{"formula": "C28H22Cl2N2", "sg": "P-1", "xc": "r2SCAN+rVV10", "energy above hull [meV/atom]": 204, "cohesive energy [eV/atom]": 5.21, "density [g/cm³]": 1.45}
{"formula": "C8H8BrNO2", "sg": "P21", "xc": "r2SCAN+rVV10", "energy above hull [meV/atom]": 258, "cohesive energy [eV/atom]": 4.86, "density [g/cm³]": 1.89}